Calculated properties

[PET-OMat-S (machine-learned potential)] BaMg2Sb2 (P-3m1, #164): cell volume V (5 atoms) = 165.7 Å³
[LDA] NiSnP (F-43m, #216): volume of the unit cell = 197.4 Å³, number of atoms in the cell = 12
[r2SCAN] Na2NiAs2 (Cmcm, #63): volume of the unit cell = 441.6 Å³, number of atoms in the cell = 20
[PBEsol] Ba2ZrTaO6 (Fm-3m, #225): unit cell volume = 561.6 Å³, number of atoms in the cell = 40
[r2SCAN+rVV10] B2 HfRu (Pm-3m): cell volume (Z = 1) = 33.40 Å³
[r2SCAN] LaCu2Al3 (P6/mmm, #191): volume of the unit cell (Z = 1) = 105.7 Å³
[PBEsol] TiCo2Ni (Cmmm): volume of the unit cell = 89.39 Å³, number of atoms in the cell = 8, volume per atom = 11.17 Å³
[MACE-MPA-0 (machine-learned potential)] CuAu-ordered AlGaAs2 (P-4m2, #115): cell volume V = 94.23 Å³, number of formula units Z = 1
[Stillinger-Weber (force field)] Cd4S3Se (R3m): volume of the conventional unit cell (hexagonal axes, 48 atoms) = 1225 Å³
[rev-vdW-DF2] Al2NP (R3m, #160): unit cell volume (hexagonal axes, 12 atoms) = 181.9 Å³
[r2SCAN+U] Rb3Li2UBr9 (P-3m1, #164): unit cell volume (15 atoms) = 507.2 Å³
[LDA] 4H-SnS2: unit cell volume = 130.6 Å³, number of formula units Z = 2